Calculated properties

Compound  Symmetry  Theory  Result
UCaLi2Cl8  P-1  r2SCAN+U  site moments (U) 1.87 μB
PdSc3N  Pm-3m  DFT (r2SCAN)  site moments (Sc) 0.15 μB; site moments (Pd) 0.05 μB
CsMn(HSO4)(SO4)·2H2O  P1  r2SCAN+U  site moments (Mn) 4.25 μB
In2Ba6N  Fm-3m  DFT (r2SCAN)  site moments (Ba) 0.05 μB; site moments (In) 0.36 μB; site moments (N) 0.05 μB
MnW4V5  P4/mmm  DFT (r2SCAN)  site moments (Mn) 2.79 μB
Pd2Co  Pnma  DFT (r2SCAN)  site moments (Co) 2.28 μB
RhCuNa2F8  C2/m  r2SCAN+U  site moments (Cu) 0.77 μB; site moments (Rh) 0.58 μB
Pt3Rh12Fe  P4/mmm  DFT (r2SCAN)  site moments (Fe) 3.37 μB